Simulation summary

1. SrCaRhZn (R3m, #160): r2SCAN+rVV10 Vzz(Sr) -1.33 ×10²¹ V/m², quadrupole asymmetry parameter for strontium 0.00, Sr quadrupolar coupling constant CQ (absolute value) 9.84 MHz, highest NQR transition frequency for Sr 1.64 MHz, Vzz(Ca) 0.04 ×10²¹ V/m², Vzz(Rh) 3.59 ×10²¹ V/m²
2. LiNiRhO₄ (Imma, #74): r2SCAN+U spin polarization at EF 100 %
3. Pr3Ru2Ge2 (Pbcm): DFT-r2SCAN Pr 5d partial density of states at the Fermi level per eV per Pr atom 0.32, Ru 4d partial density of states at the Fermi level per eV per Ru atom 0.41, Ge 4s partial density of states at the Fermi level per eV per Ge atom 0.016, Ge 4p partial density of states at the Fermi level per eV per Ge atom 0.23
4. YAl(BO₃)₂ (R3̄, #148): DFT-r2SCAN net magnetization 0.00 μB/atom
5. hexagonal Fe₂P: r2SCAN with spin-orbit coupling, self-consistent MAE per magnetic atom (r2SCAN, self-consistent) 0.160 meV
6. C₁₂H₁₅BN₂ (P2₁/m, #11): r2SCAN+rVV10 dNN(H–N) 1.06 Å, dNN(C–H) 1.08 Å, dNN(C–N) 1.34 Å, dNN(C–B) 1.62 Å
7. SrMg₂PtZn (I4mm, #107): DFT-r2SCAN real part of the dielectric function at 633 nm -11, dielectric loss factor ε″ at 633 nm wavelength 12
8. tetradymite-type Sb₂Te₂Se (R3̄m, #166): r2SCAN+rVV10 average linear TEC at T = 100 K 13.9 10⁻⁶/K, average linear TEC at T = 200 K 15.3 10⁻⁶/K, average linear TEC at T = 300 K 15.6 10⁻⁶/K, average linear TEC at T = 400 K 15.6 10⁻⁶/K, average linear TEC at T = 500 K 15.7 10⁻⁶/K, average linear TEC at T = 700 K 15.7 10⁻⁶/K
9. Co2(SeO3)F2 (Pnma): r2SCAN+U rms displacement of O along the a axis at 298 K 0.102 Å, rms displacement of O along the b axis at 298 K 0.078 Å, r.m.s. amplitude of thermal vibration of O along the c-axis at T = 298 K 0.100 Å, rms displacement of F along the a axis at 298 K 0.083 Å, rms displacement of F along the b axis at 298 K 0.121 Å, r.m.s. amplitude of thermal vibration of F along the c-axis at T = 298 K 0.096 Å
10. Ac2SeTeF2 (P-3m1): DFT-PBEsol formation energy per atom -2.95 eV/atom
11. Ba₂CuCr₂F₁₄ (C2/c, #15): DFT-HSE06 magnitude of the largest Cr magnetic moment within atomic spheres 1.62 Bohr magnetons, magnitude of the largest Cu magnetic moment within atomic spheres 0.81 Bohr magnetons
12. O-Hf-Si glass (16.7 at.% Hf and 16.7 at.% Si, balance O), Cd-for-Si substitution, mean over sites: DFT-HSE06 (remark: this method failed its lab check; a learned potential made the glass) transition level ε(0/−1) measured from the VBM 2.48 eV, transition level ε(0/−1) measured down from the CBM 3.46 eV, transition level ε(−1/−2) measured from the VBM 1.95 eV, transition level ε(−1/−2) measured down from the CBM 3.99 eV, transition level ε(0/−2) measured from the VBM 2.21 eV, transition level ε(0/−2) measured down from the CBM 3.72 eV